- tetragonal SrOs2As2 (space group I4/mmm): r2SCAN+rVV10 G-modulus 38 GPa, modulus of elasticity in tension 100 GPa
- orthorhombic Al2CO (space group Pna21): r2SCAN G-modulus 92.3 GPa, modulus of elasticity in tension 233 GPa
- hexagonal ScCuSi (space group P-62m): r2SCAN G-modulus 83 GPa, modulus of elasticity in tension 203 GPa
- CaZrTiO5 (space group Pmn21): r2SCAN G-modulus 35 GPa, modulus of elasticity in tension 80 GPa
- tetragonal ThBe2Ge2 (space group P4/nmm): r2SCAN G-modulus 49 GPa, modulus of elasticity in tension 127 GPa
- tetragonal KCuTe2 (space group I-4m2): r2SCAN+rVV10 G-modulus 19 GPa, modulus of elasticity in tension 48 GPa
- cubic Cs2LiBiF6 (space group Fm-3m): r2SCAN G-modulus 13 GPa, modulus of elasticity in tension 36 GPa
- tetragonal KTeOF3 (space group P42/n): r2SCAN G-modulus 13 GPa, modulus of elasticity in tension 33 GPa
- orthorhombic Cs2Se3 (space group Cmc21): r2SCAN+rVV10 G-modulus 8 GPa, modulus of elasticity in tension 19 GPa
- KAu2Zn3 (space group P6/mmm): r2SCAN G-modulus 22 GPa, modulus of elasticity in tension 58 GPa
- tetragonal YGa2 (space group I41/amd): r2SCAN G-modulus 56 GPa, modulus of elasticity in tension 138 GPa
- monoclinic CoPdSb4 (space group P2/m): r2SCAN G-modulus 48 GPa, modulus of elasticity in tension 124 GPa
- monoclinic Ni3O5 (space group C2/c): PBE G-modulus 75 GPa, modulus of elasticity in tension 199 GPa
- orthorhombic Y2AlSi2 (space group Immm): r2SCAN G-modulus 63 GPa, modulus of elasticity in tension 155 GPa
- C49-TiSi2: PBE G-modulus 106.7 GPa, modulus of elasticity in tension 251 GPa [observed: TiSi2 (C49, Cmcm): Young's modulus 142 GPa (film, wafer curvature); TiSi2 (Fddd): shear modulus 115 GPa]
- orthorhombic Ti2Pd3 (space group Cmcm): PBE G-modulus 42 GPa, modulus of elasticity in tension 115 GPa
- hexagonal LiRh (space group P-6m2): PBE G-modulus 48 GPa, modulus of elasticity in tension 125 GPa
- cubic Nd3Cu3As4 (space group I-43d): r2SCAN+rVV10 G-modulus 55 GPa, modulus of elasticity in tension 139 GPa
- rhombohedral ScBH (space group R-3m): PBE G-modulus 122 GPa, modulus of elasticity in tension 285 GPa
- trigonal ordered Cs0.5Li0.5HgBr3 (space group P32): r2SCAN+rVV10 G-modulus 4.9 GPa, modulus of elasticity in tension 13 GPa
- NiO2 (space group R-3m): r2SCAN+rVV10 G-modulus 52 GPa, modulus of elasticity in tension 129 GPa
- orthorhombic ScNiB (space group Pnma): r2SCAN G-modulus 78 GPa, modulus of elasticity in tension 196 GPa
- Cu4Au2O7 (space group C2): r2SCAN G-modulus 23 GPa, modulus of elasticity in tension 65 GPa
- hexagonal BaCuBi (space group P63/mmc): r2SCAN+rVV10 G-modulus 30 GPa, modulus of elasticity in tension 74 GPa
- tetragonal AgHg2AlS4 (space group I-42m): r2SCAN+rVV10 G-modulus 15 GPa, modulus of elasticity in tension 42 GPa
- B2 VMn: r2SCAN G-modulus 83 GPa, modulus of elasticity in tension 189 GPa
- tetragonal GdPtZn2 (space group I4/mmm): r2SCAN G-modulus 24 GPa, modulus of elasticity in tension 66 GPa
- cubic Cs2WO4 (space group Fd-3m): r2SCAN+rVV10 G-modulus 18 GPa, modulus of elasticity in tension 48 GPa
- tetragonal Zr2NiGa8 (space group P4/mmm): r2SCAN G-modulus 43.5 GPa, modulus of elasticity in tension 115 GPa
- monoclinic Os3As4Te2 (space group P21/c): r2SCAN G-modulus 111 GPa, modulus of elasticity in tension 270 GPa
- cubic Co2NbSn (space group Fm-3m): r2SCAN G-modulus 85 GPa, modulus of elasticity in tension 222 GPa
- YCu3S3 (space group R-3): r2SCAN G-modulus 38 GPa, modulus of elasticity in tension 100 GPa